We ran DFT (LDA) on InAl2As3 [I-4m2] and found that its hole effective mass m_h* harmonically averaged over directions is 0.150 m_e.
When ordered RuGe0.25Si0.75 [#146] is calculated with DFT-r2SCAN (remark: doubtful: the gap is so narrow that the bands may be inverted), the hole effective mass m_h* harmonically averaged over directions is 1.415 m_e.
We ran PBE+D3 on Na3As-type trilithium phosphide and found that its hole effective mass m_h* harmonically averaged over directions is 0.675 m_e.
We ran DFT (LDA) on orthorhombic iron disulphide (15 GPa) and found that its hole effective mass m_h* harmonically averaged over directions is 0.596 m_e.
We ran DFT-PBE on Cd3HgZn2Te6 [#156] (6 GPa) and found that its hole effective mass m_h* harmonically averaged over directions is 0.183 m_e.
We ran DFT-PBE on GaBNP [#156] (+3.6% (0001) biaxial strain) (remark: doubtful: the gap is so narrow that the bands may be inverted) and found that its hole effective mass m_h* harmonically averaged over directions is 0.344 m_e.
When rorisite (CaFCl) [P4/nmm] (+1.5% biaxial strain in the (001) plane) is calculated with DFT-PBEsol (remark: doubtful), the hole effective mass m_h* harmonically averaged over directions is 1.503 m_e.
We ran DFT-PBE on lutetium orthotantalate [#115] (4.5 GPa) (remark: doubtful) and found that its hole effective mass m_h* harmonically averaged over directions is 1.421 m_e.